DFT results

| formula | space group | functional | remark | result |
|---|---|---|---|---|
| SrGeF4 | P4/nmm, tetragonal | r²SCAN+rVV10 | - | field gradient Vzz (Sr) 1.70 ×10²¹ V/m²; field gradient's asymmetry (Sr) 0.00; quadrupole coupling size (Sr) 12.6 MHz; highest NQR line (Sr) 2.09 MHz; field gradient Vzz (Ge) -18.9 ×10²¹ V/m²; field gradient's asymmetry (Ge) 0.00 |
| Sn2RuSc2 | C2/m, monoclinic | r2SCAN | - | field gradient Vzz (Ru) 6.46 ×10²¹ V/m²; field gradient's asymmetry (Ru) 0.00; quadrupole coupling size (Ru) 71.8 MHz; highest NQR line (Ru) 21.5 MHz |
| IrAl2O6 | P-31c, trigonal | HSE06 | - | computed band gap 1.28 eV |
| Pm-3n V3Sn(111) on P63mc CdS(10-10), fit 2 | - | r²SCAN+rVV10 | - | shortest distance across 2.27 Å; interface dipole -0.613 eV |
| Rh2Ca3Ge7 | Cmmm, orthorhombic | r2SCAN | - | field gradient Vzz (Rh) -3.99 ×10²¹ V/m²; field gradient's asymmetry (Rh) 0.14 |
| cubic YbHg(100)/tetragonal SrMoO4(001) | - | r²SCAN+rVV10 | this method failed a lab check: work of separation | work of separation 1.55 J/m² |
| Au4Ca5 | P21/c, monoclinic | r2SCAN | - | formation energy -0.80 eV per atom |
| In4NP3 | Amm2, orthorhombic | r²SCAN+rVV10 | - | volume 22.7 Å³ per atom |